Computed values

compound & symmetry & method & minimum optical phonon frequency ω$_{min}$ at the Γ point (imaginary modes negative) [cm⁻¹] & linear CTE α$_{avg}$ (300 K) [10⁻⁶/K] & thermodynamic Grüneisen parameter γ$_{th}$ at room temperature & C$_p$(300 K) [J/(mol K)] & S_298.15 [J/(mol K)] \\
\hline
cubic Cu-In-Sn compound CuInSn & F$\bar{4}$3m, cubic & DFT-PBEsol & 121.8 & 17.88 & 2.031 & 75.96 & 128.19 \\